According to DFT (r2SCAN), Ta₂Nb₅Mo in No. 139 has an unscreened Drude plasma frequency ħω_p of 7.36 eV, a minimum Drude plasma frequency over polarization directions of 6.76 eV, a lowest plasmon excitation energy of 11.47 eV, a plasmonic FOM (−Re ε/Im ε) at 633 nm of 0.09, a solar energy absorption of an opaque layer of 32 % and a VLT (10 nm film) of 21 %.
At the DFT (r2SCAN) level, cubic dicalcium stannide (ε = +2% along [001], all other strain components zero) shows an E_strain of 2.933 meV atom⁻¹ and a uniaxial stress σ (positive in tension) of 1.351 GPa.
According to revTPSS, HfB2O5 in P21/c has an aggregate shear modulus of 143 GPa, a Young's modulus of a randomly oriented polycrystal of 355 GPa, an isotropic transverse contraction ratio of 0.244, an elastic stiffness constant C11 of 401 GPa, an elastic stiffness constant C12 of 144 GPa and an elastic stiffness constant C13 of 108 GPa.
According to r2SCAN+rVV10, HfTeSe in No. 156 has an average Bader volume of Hf of 13.9 Å3, an average Bader volume of Te of 37.8 Å3 and an average Bader volume of Se of 32.4 Å3.
According to DFT (r2SCAN), KEu(SO₄)F in No. 2 has a main component Vzz of the EFG tensor at K of 2.07 ×10²¹ V/m², a potassium electric field gradient (EFG) asymmetry parameter of 0.94, an abs(CQ) for K of 3.02 MHz, a K NQR frequency ν_NQR (highest line) of 1.72 MHz, a main component Vzz of the EFG tensor at Eu of -10.4 ×10²¹ V/m² and a europium electric field gradient (EFG) asymmetry parameter of 0.57.
According to DFT (r2SCAN), CaMg₅As₄ in No. 164 has an rms displacement of Ca along c at 298 K of 0.097 Å, a r.m.s. amplitude of thermal vibration of Ca transverse to the c-axis at T = 298 K of 0.100 Å, an rms displacement of Mg along c at 298 K of 0.109 Å, a r.m.s. amplitude of thermal vibration of Mg transverse to the c-axis at T = 298 K of 0.110 Å, an rms displacement of As along c at 298 K of 0.090 Å and a r.m.s. amplitude of thermal vibration of As transverse to the c-axis at T = 298 K of 0.092 Å.
At the DFT (r2SCAN) level, CaLa2Rh4Sb3 in P-4m2 shows a net magnetic moment μ of 0.05 μ_B/atom.
According to DFT (r2SCAN), Y₂MgS₃ in No. 139 has a CIE L* of 71, an a* value of -6, a color parameter b* of 16 and a CIE 1976 a,b chroma of 17.
At the DFT (r2SCAN) level, Nb₂Ir₂In in No. 127 shows a CIE L* of 80, an a* value of -1, a color parameter b* of 2 and a CIE 1976 a,b chroma of 2.
According to TASK, K2NiF4-type calcium orthogermanate (under biaxial strain of +0.75% in the (001) plane) has a directionally averaged hole effective mass (harmonic mean) of 1.363 m₀.
According to r2SCAN+rVV10, YSc₃S₆ in No. 148 has a lattice thermal conductivity along the most conductive direction at 300 K (BTE, r2SCAN) of 3.47 W/(m K).
According to DFT (r2SCAN), Y₃GeN₂ in No. 194 has a mean Bader charge on yttrium atoms of 1.79 e, a mean Bader charge on germanium atoms of -1.36 e and a mean Bader charge on nitrogen atoms of -2.01 e.
According to HSE06 with spin–orbit coupling, holes in KAgF4 in I4/mcm has a S (900 K, doping 1e+18 cm⁻³) of 846 μV K⁻¹, a S (900 K, doping 1e+19 cm⁻³) of 648 μV K⁻¹, a S (900 K, doping 1e+20 cm⁻³) of 450 μV K⁻¹ and a S (900 K, doping 1e+21 cm⁻³) of 252 μV K⁻¹.
At the DFT (r2SCAN) level, CaNi₆Al₁₂ in No. 166 shows an ε1 at 633 nm of -0.62 and an imaginary dielectric function ε2(633 nm) of 33.
According to r2SCAN with spin–orbit coupling, p-type transport in AgIn₂SbTe₂ in No. 119 (remark: The undoped crystal's own electrons and holes change the coefficient by 10 μV/K or more up to 10¹⁹ per cm³ at 300 K, up to 10¹⁹ at 600 K and up to 10²⁰ at 900 K, and the second set's often at heavier doping and lower temperature too. Those values, of which some even have their sign reversed, hang on the gap, and on giving electrons and holes the same relaxation time. r2SCAN usually makes a gap too narrow. HSE06 gives these bands a gap of 0.28 eV) has a (S²σ/τ)_max at T = 600 K subject to abs(S) ≥ 100 μV/K of 15 ×10¹⁰ W/(m K² s).
According to hybrid DFT (HSE06), the Cu 2p3/2 core level of La3Cu3Sb4 in I-43d has a binding energy relative to the valence band maximum of 930.83 eV.
According to DFT (r2SCAN), Sc₆P₃Se₂S in No. 12 has an ωp of 4.15 eV, a root-mean-square Fermi velocity of 5.77 ×10⁵ m/s, a product of electrical resistivity ρ and carrier mean free path λ of 17.2 ×10⁻¹⁶ Ω m², a lowest free-carrier plasma energy of 3.42 eV, a largest principal plasma frequency of 4.58 eV and a ρ × λ (best axis) of 14.6 ×10⁻¹⁶ Ω m².
According to r2SCAN+D4, B₅N₂P₂As in No. 44 has a volume of 9.5 Å^3/atom.
According to DD-RSH-CAM, substitutional oxygen on the phosphorus site (O_P) in In₄As₃P in No. 215 has a (+1/0) defect level above the top of the valence band of 0.71 eV and a (+1/0) defect level below the bottom of the conduction band of 0.00 eV.
According to DFT (r2SCAN), ZnSnTeO₆ in No. 150 has an electron polaron coupling constant α of 1.32, an electron polaron binding energy Ep of 83 meV, an electron-polaron mass m_pol of 0.34 m₀ and a mean longitudinal optical phonon energy of 62 meV.
According to PET-MAD-S 1.6 (machine-learned potential), CdZnSi₂As₄ in No. 82 (under biaxial strain of +2% in the (100) plane) (remark: without LO-TO splitting) has a highest phonon wavenumber at q = 0 (without LO–TO splitting) of 375 1/cm.
As measured, PbTiO3 (P4mm) has a density of 7.9 g/cm³ (single crystal). As measured, PbTiO3 (macedonite, P4mm) has a formation enthalpy of -1198.7 kJ/mol (298.15 K). According to r2SCAN+rVV10, lead titanate (PbTiO₃) in No. 12 has an energy above the convex hull of 127 meV atom⁻¹, an atomisation energy per atom of 5.79 eV per atom, a density ρ of 6.57 g/cc and a formation energy per atom including spin-orbit coupling of -2.413 eV per atom.
According to HSE06 with spin–orbit coupling, the interface of GaSb with In₀.₉₃₇₅Al₀.₀₆₂₅As₀.₇₅Sb₀.₂₅, coherently strained to (001)-oriented AlSb has an Ec(second layer) - Ec(first layer) of -0.696 eV, an Ev(first layer) - Ev(second layer) of 0.394 eV, a theoretical Eg(first layer) of 0.466 eV and a theoretical Eg(second layer) of 0.163 eV.
At the DFT (r2SCAN) level, NaAtO₂F₂ in No. 63 shows a conduction-band effective mass of 1.30 m₀.
At the DFT (r2SCAN) level, La6NiGe2S14 in P3 shows a main component Vzz of the EFG tensor at Ni of 0.65 ×10²¹ V/m², a nickel electric field gradient (EFG) asymmetry parameter of 0.00, an abs(CQ) for Ni of 2.55 MHz and a Ni NQR frequency ν_NQR (highest line) of 1.28 MHz.
At the DFT-PBEsol level, WPt₄ in No. 87 shows a volume of 15.0 Å^3/atom.
At the DFT (r2SCAN) level, Zr₃TiIn₂ in No. 65 shows an unscreened Drude plasma frequency ħω_p of 2.31 eV, a minimum Drude plasma frequency over polarization directions of 2.00 eV, a lowest plasmon excitation energy of 14.31 eV, a plasmonic FOM (−Re ε/Im ε) at 633 nm of 0.09, a solar energy absorption of an opaque layer of 42 % and a VLT (10 nm film) of 24 %.
According to DFT (r2SCAN), Li₃GeF₇ in No. 8 has a volume of 11.5 Å^3/atom.
At the DFT (r2SCAN) level, MgCu₆Al₆ in No. 71 shows an E_f of -0.22 eV per atom.
At the r2SCAN shifted to the HSE06 gap level, Ag₃Cd₂RuO₆ in No. 12 shows a na(589 nm) of 2.89, an index of refraction along b at a wavelength of 589 nm of 3.03 and a refractive index along c* at a wavelength of 589 nm of 3.37.
At the DFT (r2SCAN) level, Pd₆AgZn in No. 12 shows an ωp of 4.51 eV, a root-mean-square Fermi velocity of 3.69 ×10⁵ m/s, a product of electrical resistivity ρ and carrier mean free path λ of 12.2 ×10⁻¹⁶ Ω m², a lowest free-carrier plasma energy of 3.83 eV, a largest principal plasma frequency of 4.87 eV and a ρ × λ (best axis) of 10.3 ×10⁻¹⁶ Ω m².
According to hybrid DFT (HSE06), Sr2MgSe3 in Pnma has a theoretical E_gap of 3.10 eV.